First-principles data

1. trigonal MnCr2O8 (P-3): r2SCAN+U+rVV10 E_above_hull 99 meV/atom, mass per unit volume 3.36 g/cm^3
2. tetragonal CsLaSe4 (P4/nbm): r2SCAN+rVV10 E_above_hull 11 meV/atom, energy of cohesion 4.08 eV per atom, mass per unit volume 5.17 g/cm^3
3. monoclinic Tl2Hg2ZrI6 (C2/m): r2SCAN+rVV10 E_above_hull 98 meV/atom, energy of cohesion 2.58 eV per atom, mass per unit volume 6.28 g/cm^3, ΔEf with SOC -0.624 eV per atom
4. triclinic CsMnRu2O8 (P-1): DFT (r2SCAN) E_above_hull 140 meV/atom, energy of cohesion 4.55 eV per atom, mass per unit volume 4.25 g/cm^3
5. trigonal Rb3Cd2PdF9 (P-3m1): DFT (r2SCAN) E_above_hull 13 meV/atom, energy of cohesion 3.60 eV per atom, mass per unit volume 4.98 g/cm^3
6. trigonal C8H5F3N2 (P3_2): r2SCAN+rVV10 E_above_hull 294 meV/atom, energy of cohesion 5.14 eV per atom, mass per unit volume 1.68 g/cm^3
7. tetragonal RaZn2P2 (I4/mmm): DFT (r2SCAN) E_above_hull 0.0 meV/atom, energy of cohesion 3.01 eV per atom, mass per unit volume 6.28 g/cm^3, ΔEf with SOC -0.772 eV per atom
8. monoclinic Ag2ScNpO6 (P2_1/c): DFT (r2SCAN) E_above_hull 46 meV/atom, energy of cohesion 5.31 eV per atom, mass per unit volume 7.66 g/cm^3, ΔEf with SOC -2.228 eV per atom
9. monoclinic Cs2(OH)F (P2_1/m): DFT (r2SCAN) E_above_hull 35 meV/atom, energy of cohesion 3.43 eV per atom, mass per unit volume 4.29 g/cm^3
10. orthorhombic Tl3Al2(PO4)3 (Pnma): DFT (r2SCAN) E_above_hull 0.0 meV/atom, energy of cohesion 5.29 eV per atom, mass per unit volume 5.55 g/cm^3, ΔEf with SOC -2.375 eV per atom
11. tetragonal Ba2CaCu2ZnO6 (P4/mmm): DFT (r2SCAN) E_above_hull 59 meV/atom, energy of cohesion 4.70 eV per atom, mass per unit volume 5.40 g/cm^3
12. rhombohedral La3BiS6 (R-3): r2SCAN+rVV10 E_above_hull 78 meV/atom, energy of cohesion 5.31 eV per atom, mass per unit volume 4.62 g/cm^3, ΔEf with SOC -1.908 eV per atom
13. trigonal MgIrF6 (P312): DFT (r2SCAN) E_above_hull 15 meV/atom, energy of cohesion 4.23 eV per atom, mass per unit volume 5.80 g/cm^3, ΔEf with SOC -2.501 eV per atom, binding energy per atom relative to free atoms (SOC included) 4.17 eV per atom
14. tetragonal Cs2PbF4 (I4/mmm): DFT (r2SCAN) E_above_hull 12 meV/atom, energy of cohesion 3.84 eV per atom, mass per unit volume 5.26 g/cm^3, ΔEf with SOC -2.688 eV per atom
15. monoclinic ZrSnS4 (C2/m): r2SCAN+rVV10 E_above_hull 67 meV/atom, energy of cohesion 4.72 eV per atom, mass per unit volume 4.04 g/cm^3, ΔEf with SOC -1.089 eV per atom
16. cubic NbMnFeSi (F-43m): DFT (r2SCAN) E_above_hull 191 meV/atom, energy of cohesion 5.01 eV per atom, mass per unit volume 7.89 g/cm^3
17. orthorhombic SrNdCuSe3 (Cmcm): r2SCAN+rVV10 (remark: 4f levels left out) E_above_hull 0.0 meV/atom, mass per unit volume 5.83 g/cm^3
18. trigonal Cs2SeO3 (P-3m1): DFT (r2SCAN) E_above_hull 0.0 meV/atom, energy of cohesion 3.65 eV per atom, mass per unit volume 4.33 g/cm^3
19. monoclinic CsMgCl3·6H2O (C2/c): DFT (r2SCAN) E_above_hull 0.0 meV/atom, energy of cohesion 3.57 eV per atom, mass per unit volume 2.00 g/cm^3
20. orthorhombic Sr3GeBr2 (Immm): r2SCAN+rVV10 E_above_hull 0.0 meV/atom, energy of cohesion 3.70 eV per atom, mass per unit volume 4.12 g/cm^3
21. tetragonal RbLi2AsSe4 (I-42m): r2SCAN+rVV10 E_above_hull 9 meV/atom, energy of cohesion 3.13 eV per atom, mass per unit volume 3.86 g/cm^3
22. triclinic C14H8CuF4N4O4 (P-1): r2SCAN+rVV10 E_above_hull 275 meV/atom, energy of cohesion 5.17 eV per atom, mass per unit volume 2.01 g/cm^3
23. cubic BaZr3O4F6 (Fm-3m): DFT (r2SCAN) E_above_hull 0.0 meV/atom, energy of cohesion 6.55 eV per atom, mass per unit volume 5.83 g/cm^3
24. In2Te5(II) (C2/c): r2SCAN+rVV10 E_above_hull 0.0 meV/atom, energy of cohesion 2.85 eV per atom, mass per unit volume 5.89 g/cm^3, ΔEf with SOC -0.302 eV per atom; vs measured: In2Te5 (phase not stated): formation enthalpy = -45.8 kcal/mol (298 K)
25. tetragonal RaBe2As2 (I4/mmm): DFT (r2SCAN) E_above_hull 0.0 meV/atom, energy of cohesion 3.68 eV per atom, mass per unit volume 6.33 g/cm^3, ΔEf with SOC -0.715 eV per atom
26. orthorhombic K5MnH8 (Cmmm): DFT (r2SCAN) E_above_hull 57 meV/atom, energy of cohesion 2.06 eV per atom, mass per unit volume 1.50 g/cm^3
27. cubic Co5FeS8 (F-43m): DFT (r2SCAN) E_above_hull 11 meV/atom, energy of cohesion 4.24 eV per atom, mass per unit volume 4.73 g/cm^3
28. monoclinic PtP2S6 (C2): r2SCAN+rVV10 E_above_hull 8 meV/atom, energy of cohesion 3.82 eV per atom, mass per unit volume 4.00 g/cm^3, ΔEf with SOC -0.298 eV per atom
29. RbSnPS4 (P21/m): r2SCAN+rVV10 E_above_hull 13 meV/atom, energy of cohesion 3.63 eV per atom, mass per unit volume 3.37 g/cm^3, ΔEf with SOC -0.746 eV per atom
30. monoclinic KNa5H6 (C2/m): DFT (r2SCAN) E_above_hull 24 meV/atom, energy of cohesion 1.95 eV per atom, mass per unit volume 1.45 g/cm^3
31. cubic NaNpF6 (Fm-3m): DFT (r2SCAN) E_above_hull 0.0 meV/atom, energy of cohesion 4.83 eV per atom, mass per unit volume 3.79 g/cm^3, ΔEf with SOC -3.513 eV per atom
32. tetragonal PbF4 (I4/mmm): r2SCAN+rVV10 E_above_hull 33 meV/atom, energy of cohesion 3.40 eV per atom, mass per unit volume 6.66 g/cm^3, ΔEf with SOC -2.015 eV per atom; vs measured: cohesive energy = 3.02 eV per atom (heats of formation), density = 6.7 g/cm³ (293 K), formation enthalpy = -225 kcal/mol (298 K)